Compound; Space group; Method; Result; experiment
Cs2TeO2F4; C2/m; hybrid DFT (HSE06); "calculated smallest direct band-gap energy Eg,dir 5.16 eV; calculated band gap including spin-orbit coupling 5.16 eV; calculated spin-orbit-corrected direct band-gap energy 5.16 eV"; -
BaPbTeO6; P312; hybrid DFT (HSE06); "calculated smallest direct band-gap energy Eg,dir 3.40 eV; calculated band gap including spin-orbit coupling 3.37 eV; calculated spin-orbit-corrected direct band-gap energy 3.41 eV"; -
CdSiAsP; I212121; hybrid DFT (HSE06); calculated smallest direct band-gap energy Eg,dir 1.85 eV; -
Sr2GaIrO6; C2/m; hybrid DFT (HSE06); calculated smallest direct band-gap energy Eg,dir 1.25 eV; -
Rb2CuFeCl6; Fm-3m; HSE06+D3; "calculated smallest direct band-gap energy Eg,dir 1.76 eV; density 3.58 g cm⁻³; E_hull (compound itself excluded from the hull) 29 meV/atom"; -
rubidium tetrachlorocuprate; Cmce; hybrid DFT (HSE06); calculated smallest direct band-gap energy Eg,dir 3.05 eV; -
SrCe2O4; Pnma; r2SCAN+U; calculated smallest direct band-gap energy Eg,dir 0.84 eV; -
C14H32N6; P-1; hybrid DFT (HSE06); "calculated smallest direct band-gap energy Eg,dir 5.38 eV; calculated band gap including spin-orbit coupling 5.21 eV"; -
C11H11N3; C2; hybrid DFT (HSE06); "calculated smallest direct band-gap energy Eg,dir 2.85 eV; calculated band gap including spin-orbit coupling 2.82 eV"; -
Na2Sn2S3; Cm; hybrid DFT (HSE06); calculated smallest direct band-gap energy Eg,dir 1.97 eV; -
ThS3; Cmcm; hybrid DFT (HSE06); "calculated smallest direct band-gap energy Eg,dir 2.66 eV; calculated band gap including spin-orbit coupling 2.62 eV; calculated spin-orbit-corrected direct band-gap energy 2.67 eV"; -
CaGeBr4; C2/m; r2SCAN+rVV10; calculated smallest direct band-gap energy Eg,dir 3.03 eV; -
C8H6Cl2O2; P-1; hybrid DFT (HSE06); "calculated smallest direct band-gap energy Eg,dir 4.54 eV; calculated band gap including spin-orbit coupling 4.36 eV"; -
Ti2Pt2SnSi; Pm; hybrid DFT (HSE06); "calculated smallest direct band-gap energy Eg,dir 1.46 eV; calculated band gap including spin-orbit coupling 1.36 eV; calculated spin-orbit-corrected direct band-gap energy 1.38 eV"; -
Cs2UNp2Te6; C2/m; hybrid DFT (HSE06); calculated smallest direct band-gap energy Eg,dir 1.51 eV; -
15R-barium manganite; -; hybrid DFT (HSE06); calculated smallest direct band-gap energy Eg,dir 3.59 eV; -
Ca3Cr2O7; Cmc21; r2SCAN+U; calculated smallest direct band-gap energy Eg,dir 0.83 eV; -
β-Na2PO3F; -; hybrid DFT (HSE06); "calculated smallest direct band-gap energy Eg,dir 6.56 eV; calculated band gap including spin-orbit coupling 6.56 eV"; -
RbLuMnS3; Cmcm; hybrid DFT (HSE06); calculated smallest direct band-gap energy Eg,dir 3.29 eV; -
Fr2CdBr2Cl2; I4/mmm; hybrid DFT (HSE06); "calculated smallest direct band-gap energy Eg,dir 4.25 eV; calculated band gap including spin-orbit coupling 3.86 eV; calculated spin-orbit-corrected direct band-gap energy 4.02 eV"; -
CaMn2I6; P-31m; hybrid DFT (HSE06); "calculated smallest direct band-gap energy Eg,dir 3.85 eV; calculated band gap including spin-orbit coupling 3.55 eV"; -
GdCoH3; Cmcm; DFT (r2SCAN); calculated smallest direct band-gap energy Eg,dir 0.56 eV; -
murdochite-type Ni6MnO8; Fm-3m; hybrid DFT (HSE06); calculated smallest direct band-gap energy Eg,dir 3.69 eV; -
C12H16O5; P-1; r2SCAN+rVV10; calculated smallest direct band-gap energy Eg,dir 4.46 eV; -
ZnGe2O5; Pmma; hybrid DFT (HSE06); "calculated smallest direct band-gap energy Eg,dir 3.47 eV; density 4.62 g cm⁻³; E_hull (compound itself excluded from the hull) 58 meV/atom"; -
Na2Rh2ZrO6; C2/m; hybrid DFT (HSE06); "calculated smallest direct band-gap energy Eg,dir 3.63 eV; calculated band gap including spin-orbit coupling 3.52 eV"; -
Ac(CN2)Br; P21/m; hybrid DFT (HSE06); "calculated smallest direct band-gap energy Eg,dir 5.26 eV; calculated band gap including spin-orbit coupling 4.92 eV; calculated spin-orbit-corrected direct band-gap energy 5.26 eV"; -
TlPb2NpCl8; P2/m; r2SCAN+U; "calculated smallest direct band-gap energy Eg,dir 2.51 eV; calculated band gap including spin-orbit coupling 1.65 eV"; -
zinc selenide; R3m; hybrid DFT (HSE06); "calculated smallest direct band-gap energy Eg,dir 2.43 eV; calculated band gap including spin-orbit coupling 2.29 eV; calculated spin-orbit-corrected direct band-gap energy 2.29 eV"; "ZnSe (F-43m): band gap 2.71 eV (298 K); ZnSe (zincblende, F-43m): band gap 2.82 eV (direct)"
SrBi2O6; P-31m; vdW-DF2; calculated smallest direct band-gap energy Eg,dir 0.91 eV; -
Li2CaO2; P-3m1; hybrid DFT (HSE06); calculated smallest direct band-gap energy Eg,dir 6.65 eV; -
EuGa2Sb2O7; R32; hybrid DFT (HSE06); calculated smallest direct band-gap energy Eg,dir 1.43 eV; -